Q: What does r²SCAN+rVV10 give for Cs3 O3 Sb1 (100) (P213, cubic) (top layer 2 Cs, then O)?
A: The surface formation energy is 0.4 J/m².

Q: What does DFT (r2SCAN) give for Ge1 Ti3 (010) (Cmcm, orthorhombic)?
A: The surface formation energy is 2.0 J/m².